At the HSE06 + SOC level, electrons in As2TeSe2 (space group C2/m) shows a thermopower at 900 K for a doping level of 1e+18 cm⁻³ of -507 μV K⁻¹, a thermopower at 900 K for a doping level of 1e+19 cm⁻³ of -350 μV K⁻¹, a thermopower at 900 K for a doping level of 1e+20 cm⁻³ of -173 μV K⁻¹ and a thermopower at 900 K for a doping level of 1e+21 cm⁻³ of -93 μV K⁻¹.